Computed values

crystal  symmetry  case  theory  result
YAgW2O8  C2/m  600 K  r2SCAN  lattice thermal conductivity 0.96 W/(m K); isotopically pure lattice thermal conductivity 0.96 W/(m K); lattice thermal conductivity in 100 nm grains 0.94 W/(m K); lattice thermal diffusivity 0.32 mm²/s; isochoric heat capacity 2.99 MJ/(m³ K); heat capacity weighted anharmonic linewidth percent of frequency 7.6
Ba2Ag(BO3)2  C2/m  600 K  r2SCAN  lattice thermal conductivity 1.6 W/(m K); isotopically pure lattice thermal conductivity 1.6 W/(m K); lattice thermal conductivity in 100 nm grains 1.4 W/(m K); lattice thermal diffusivity 0.61 mm²/s; isochoric heat capacity 2.55 MJ/(m³ K); heat capacity weighted anharmonic linewidth percent of frequency 6.4
Ca2SnTe3  Immm  300 K  r²SCAN+rVV10  lattice thermal conductivity (a) 2.2 W/(m K); lattice thermal conductivity (b) 3.8 W/(m K); lattice thermal conductivity (c) 2.0 W/(m K)
Hf2Se3S  Pmn21  600 K  r²SCAN+rVV10  lattice thermal conductivity (a) 5.1 W/(m K); lattice thermal conductivity (b) 4.4 W/(m K); lattice thermal conductivity (c) 0.75 W/(m K)
Ba4TeSe3  Pmmm  at 300 K  r²SCAN+rVV10  lattice thermal conductivity 4.7 W/(m K); isotopically pure lattice thermal conductivity 4.7 W/(m K); lattice thermal conductivity in 100 nm grains 3.1 W/(m K); lattice thermal diffusivity 4.4 mm²/s; isochoric heat capacity 1.07 MJ/(m³ K); heat capacity weighted anharmonic linewidth percent of frequency 1.3
neodymium(III) telluride  Pnma  300 K  r²SCAN+rVV10  lattice thermal conductivity (a) 1.8 W/(m K); lattice thermal conductivity (b) 2.6 W/(m K); lattice thermal conductivity (c) 1.5 W/(m K)
Ba2EuNbO6  C2/c  300 K  r2SCAN  lattice thermal conductivity (a) 1.4 W/(m K); lattice thermal conductivity (b) 1.4 W/(m K); lattice thermal conductivity (c) 1.4 W/(m K)
PbFCl-type calcium hydride chloride  -  300 K  r2SCAN  lattice thermal conductivity (a) 6.3 W/(m K); lattice thermal conductivity (b) 6.3 W/(m K); lattice thermal conductivity (c) 3.5 W/(m K)